Simulation summary

r2SCAN gives La3IrPt2Ga3 [No. 189] a ρλ product along the least favorable axis of 23.3 ×10⁻¹⁶ Ω m².
r²SCAN+rVV10 gives ZnB2C8N8 [P-3m1] (remark: without LO-TO splitting) a top zone-centre optical mode of 2345 cm-1.
r²SCAN+rVV10 predicts that C14H20MnN2O10 [P-1] has a site-averaged Mn spin moment (incl. induced contributions) of 5 Bohr magnetons.
r2SCAN predicts that Sr3Ca2Si2N6 [No. 15] has an elastic modulus c46 of -8.7 GPa.